Pt9CoMn2 (space group P-3m1) by HSE (remark: not the ground state) => mean atomic volume 14.9 Å3/atom
GaAlN2 (space group P3m1) by r²SCAN => mean atomic volume 10.9 Å3/atom
CsSnBiBr6 (space group P312) by TM => mean atomic volume 42.9 Å3/atom
Ga4Co2Ti3 (space group C2/m) by r²SCAN => mean atomic volume 14.3 Å3/atom
Ga3Fe2Mn4 (space group P-3m1) by r²SCAN => mean atomic volume 13.6 Å3/atom
SnPt6Mg5 (space group Cmmm) by r²SCAN => mean atomic volume 15.9 Å3/atom
SnHfO4 (space group P2/c) by r²SCAN => mean atomic volume 12.1 Å3/atom
In2Pd5Ca (space group Immm) by r²SCAN => mean atomic volume 19.0 Å3/atom